Task: estimate the r2SCAN result for a neutral Se vacancy (site 1 of 6) in Cd7Se6Te [R3m] (42-atom cell, from the pure elements).
Answer: formation energy 3.0 eV

Task: estimate the SCAN+rVV10 result for a neutral V_Pt center in PtLaGe2 [P21/m] (32-atom cell, from the pure elements) (remark: doubtful: it includes the strain energy of another functional's geometry).
Answer: formation energy 3.1 eV

Task: estimate the PET-OMAD-S (machine-learned potential) result for a neutral Rh_i center in Rh4TiCa2As3 [P-4m2] (30-atom cell, from the pure elements).
Answer: formation energy 1.5 eV

Task: estimate the LDA result for a neutral V_Ti center (next to 8 Ti) in Ag2Ti3 [I4/mmm] (25-atom cell, Ag-rich) (remark: doubtful: it includes the strain energy of another functional's geometry).
Answer: formation energy 2.2 eV

Task: estimate the PBEsol result for a neutral H interstitial in FePO4 [P-1] (36-atom cell, from the pure elements).
Answer: formation energy -0.4 eV

Q: What does r2SCAN give for a neutral V_Sc center in magnesium scandium selenide spinel (28-atom cell, from the pure elements) (remark: doubtful: the cell, or its vacuum, may be too small for this result)?
A: The formation energy is 7.5 eV.

Task: estimate the r2SCAN+D3(BJ)+SOC result for a neutral Ar_i center in AlGa2ZnBa [I-4m2] (25-atom cell, from the pure elements) (remark: doubtful: it includes the strain energy of another functional's geometry).
Answer: formation energy 4.8 eV

Task: estimate the r2SCAN+U result for a neutral V_Sr center in MoSr2O4 [Pbca] (Sr-rich).
Answer: formation energy 4.6 eV

Task: estimate the SevenNet-0 (machine-learned potential) result for a neutral Li interstitial in MgBiO3 [R-3] (70-atom cell, from the pure elements).
Answer: formation energy -2.6 eV

Task: estimate the r2SCAN result for a neutral Ga_In center (site 4 of 4) in Ga3In4P6As [Cm] (42-atom cell, from the pure elements).
Answer: formation energy -0.3 eV

Q: What does r2SCAN+D3(BJ) give for a neutral Mo_Ta center (site 1 of 2) in MoWTa2S8 [P3m1] (48-atom cell, from the pure elements)?
A: The formation energy is 0.5 eV.

Task: estimate the r2SCAN result for a neutral V_Zn center in SnIn2ZnP4 [I-42m] (Zn-rich).
Answer: formation energy 3.4 eV

Q: What does r2SCAN-L give for a neutral V_As center (site 3 of 4) in ordered GaAs0.625Sb0.375 [Pmm2] (32-atom cell, from the pure elements) (remark: doubtful: it includes the strain energy of another functional's geometry)?
A: The formation energy is 3.3 eV.

Task: estimate the r2SCAN+rVV10 result for a neutral V_P center (3-fold site) in Ni3La2P4 [P-4m2] (36-atom cell, from the pure elements).
Answer: formation energy 2.2 eV

Task: estimate the PBEsol result for a neutral Ba_i center in barium disilicide [P6/mmm] (36-atom cell, Ba-rich).
Answer: formation energy 2.9 eV

Task: estimate the r2SCAN+rVV10 result for a neutral V_B center in Ba3BPS7 [Pnma] (B-rich).
Answer: formation energy 3.1 eV